Calculated properties

| Crystal | Symmetry | Theory | Result |
|---|---|---|---|
| Ni2Zn3Ge | Fd-3m | r2SCAN | Drude plasma frequency 4.77 eV; vF,rms 6.08 ×10⁵ m/s; figure of merit ρ0λ 13.6 ×10⁻¹⁶ Ω m² |
| TiTe | Pnma | r2SCAN | Drude plasma frequency 1.05 eV; vF,rms 1.34 ×10⁵ m/s; figure of merit ρ0λ 66.6 ×10⁻¹⁶ Ω m²; smallest principal plasma frequency 0.64 eV; maximum plasma frequency 1.29 eV; ρ × λ (best axis) 42.1 ×10⁻¹⁶ Ω m² |
| LaAuIn | Pnma | r2SCAN | Drude plasma frequency 2.86 eV; vF,rms 3.22 ×10⁵ m/s; figure of merit ρ0λ 21.6 ×10⁻¹⁶ Ω m²; smallest principal plasma frequency 2.73 eV; maximum plasma frequency 3.06 eV; ρ × λ (best axis) 19.0 ×10⁻¹⁶ Ω m² |
| Sr3Zn2Al2 | Pbcm | r2SCAN | Drude plasma frequency 1.21 eV; vF,rms 2.32 ×10⁵ m/s; figure of merit ρ0λ 86.3 ×10⁻¹⁶ Ω m²; smallest principal plasma frequency 0.95 eV; maximum plasma frequency 1.36 eV; ρ × λ (best axis) 66.5 ×10⁻¹⁶ Ω m² |
| ScMg | Pmmn | r2SCAN | Drude plasma frequency 2.76 eV; vF,rms 2.62 ×10⁵ m/s; figure of merit ρ0λ 19.1 ×10⁻¹⁶ Ω m²; smallest principal plasma frequency 1.99 eV; maximum plasma frequency 3.28 eV; ρ × λ (best axis) 15.7 ×10⁻¹⁶ Ω m² |
| Ta2Pd3Pt4 | C2/m | r2SCAN | Drude plasma frequency 3.48 eV; vF,rms 3.86 ×10⁵ m/s; figure of merit ρ0λ 16.6 ×10⁻¹⁶ Ω m²; smallest principal plasma frequency 2.92 eV; maximum plasma frequency 3.83 eV; ρ × λ (best axis) 13.6 ×10⁻¹⁶ Ω m² |
| Fe2ZnGa | P4/mmm | r2SCAN | Drude plasma frequency 4.16 eV; vF,rms 4.07 ×10⁵ m/s; figure of merit ρ0λ 12.3 ×10⁻¹⁶ Ω m²; smallest principal plasma frequency 4.02 eV; maximum plasma frequency 4.44 eV; ρ × λ (best axis) 11.0 ×10⁻¹⁶ Ω m² |
| Na2CeSnSe4 | P2/m | r2SCAN+rVV10 | Drude plasma frequency 1.87 eV; vF,rms 1.73 ×10⁵ m/s; figure of merit ρ0λ 39.8 ×10⁻¹⁶ Ω m²; smallest principal plasma frequency 1.13 eV; maximum plasma frequency 2.41 eV; ρ × λ (best axis) 26.9 ×10⁻¹⁶ Ω m² |
| ScTi2Pt3 | P2/m | r2SCAN | Drude plasma frequency 2.84 eV; vF,rms 2.99 ×10⁵ m/s; figure of merit ρ0λ 20.1 ×10⁻¹⁶ Ω m²; smallest principal plasma frequency 2.03 eV; maximum plasma frequency 3.33 eV; ρ × λ (best axis) 15.0 ×10⁻¹⁶ Ω m² |
| MnPt8Cu2 | C2/m | r2SCAN | Drude plasma frequency 2.73 eV; vF,rms 2.29 ×10⁵ m/s; figure of merit ρ0λ 17.7 ×10⁻¹⁶ Ω m²; smallest principal plasma frequency 2.48 eV; maximum plasma frequency 2.88 eV; ρ × λ (best axis) 14.7 ×10⁻¹⁶ Ω m² |
| V2RuPt | C2/m | r2SCAN | Drude plasma frequency 2.27 eV; vF,rms 2.62 ×10⁵ m/s; figure of merit ρ0λ 28.6 ×10⁻¹⁶ Ω m²; smallest principal plasma frequency 2.01 eV; maximum plasma frequency 2.57 eV; ρ × λ (best axis) 21.9 ×10⁻¹⁶ Ω m² |
| Cu2Au4GaSb | R-3m | r2SCAN | Drude plasma frequency 5.95 eV; vF,rms 8.57 ×10⁵ m/s; figure of merit ρ0λ 12.9 ×10⁻¹⁶ Ω m²; smallest principal plasma frequency 5.57 eV; maximum plasma frequency 6.13 eV; ρ × λ (best axis) 12.0 ×10⁻¹⁶ Ω m² |
| Sn5SbTe4 | I4/m | r2SCAN+rVV10 | Drude plasma frequency 3.91 eV; vF,rms 6.96 ×10⁵ m/s; figure of merit ρ0λ 24.9 ×10⁻¹⁶ Ω m²; smallest principal plasma frequency 3.65 eV; maximum plasma frequency 4.39 eV; ρ × λ (best axis) 19.7 ×10⁻¹⁶ Ω m² |
| Mg2RhAu5 | Pbam | r2SCAN | Drude plasma frequency 4.01 eV; vF,rms 6.93 ×10⁵ m/s; figure of merit ρ0λ 24.4 ×10⁻¹⁶ Ω m²; smallest principal plasma frequency 3.72 eV; maximum plasma frequency 4.36 eV; ρ × λ (best axis) 20.0 ×10⁻¹⁶ Ω m² |
| V3Co4B7 | Cmcm | r2SCAN | Drude plasma frequency 1.93 eV; vF,rms 1.44 ×10⁵ m/s; figure of merit ρ0λ 21.5 ×10⁻¹⁶ Ω m²; smallest principal plasma frequency 1.35 eV; maximum plasma frequency 2.31 eV; ρ × λ (best axis) 16.1 ×10⁻¹⁶ Ω m² |
| EuNi9Si2 | I41/amd | r2SCAN | Drude plasma frequency 2.68 eV; vF,rms 1.69 ×10⁵ m/s; figure of merit ρ0λ 14.8 ×10⁻¹⁶ Ω m²; smallest principal plasma frequency 2.36 eV; maximum plasma frequency 3.24 eV; ρ × λ (best axis) 12.1 ×10⁻¹⁶ Ω m² |
| Y8InS4 | I4/m | r2SCAN+rVV10 | Drude plasma frequency 1.88 eV; vF,rms 2.80 ×10⁵ m/s; figure of merit ρ0λ 43.9 ×10⁻¹⁶ Ω m²; smallest principal plasma frequency 1.59 eV; maximum plasma frequency 2.36 eV; ρ × λ (best axis) 35.1 ×10⁻¹⁶ Ω m² |
| CaZnIn2 | Cmcm | r2SCAN | Drude plasma frequency 4.53 eV; vF,rms 7.60 ×10⁵ m/s; figure of merit ρ0λ 19.2 ×10⁻¹⁶ Ω m²; smallest principal plasma frequency 4.45 eV; maximum plasma frequency 4.68 eV; ρ × λ (best axis) 17.7 ×10⁻¹⁶ Ω m² |
| V4AlSn | Cmmm | r2SCAN | Drude plasma frequency 2.09 eV; vF,rms 1.72 ×10⁵ m/s; figure of merit ρ0λ 20.8 ×10⁻¹⁶ Ω m²; smallest principal plasma frequency 0.69 eV; maximum plasma frequency 2.60 eV; ρ × λ (best axis) 14.1 ×10⁻¹⁶ Ω m² |
| CaCu6Au6 | Immm | r2SCAN | Drude plasma frequency 5.67 eV; vF,rms 8.19 ×10⁵ m/s; figure of merit ρ0λ 13.4 ×10⁻¹⁶ Ω m²; smallest principal plasma frequency 5.30 eV; maximum plasma frequency 5.95 eV; ρ × λ (best axis) 12.5 ×10⁻¹⁶ Ω m² |
| BiNi2Te2 | P63/mmc | r2SCAN+rVV10 | Drude plasma frequency 3.88 eV; vF,rms 4.87 ×10⁵ m/s; figure of merit ρ0λ 16.6 ×10⁻¹⁶ Ω m²; smallest principal plasma frequency 2.76 eV; maximum plasma frequency 4.33 eV; ρ × λ (best axis) 13.6 ×10⁻¹⁶ Ω m² |
| Er2Fe12P7 | Pm | r2SCAN | Drude plasma frequency 1.29 eV; vF,rms 1.29 ×10⁵ m/s; figure of merit ρ0λ 41.7 ×10⁻¹⁶ Ω m²; smallest principal plasma frequency 1.10 eV; maximum plasma frequency 1.38 eV; ρ × λ (best axis) 36.0 ×10⁻¹⁶ Ω m² |
| Yb4Mn2Sn5 | C2/m | r2SCAN | Drude plasma frequency 1.61 eV; vF,rms 1.93 ×10⁵ m/s; figure of merit ρ0λ 40.3 ×10⁻¹⁶ Ω m²; smallest principal plasma frequency 1.05 eV; maximum plasma frequency 2.03 eV; ρ × λ (best axis) 27.7 ×10⁻¹⁶ Ω m² |
| MgIr5Ga4 | P4/mmm | r2SCAN | Drude plasma frequency 4.98 eV; vF,rms 9.46 ×10⁵ m/s; figure of merit ρ0λ 20.2 ×10⁻¹⁶ Ω m²; smallest principal plasma frequency 4.55 eV; maximum plasma frequency 5.18 eV; ρ × λ (best axis) 18.4 ×10⁻¹⁶ Ω m² |